Simulation summary

We ran hybrid DFT (HSE06) on Ag$_2$HgSiTe$_4$ (space group I$\bar{4}$) (wavelength: 248) and found that its n(248 nm, HSE06) is 2.52 and its HSE06 birefringence at 248 nm is 0.394.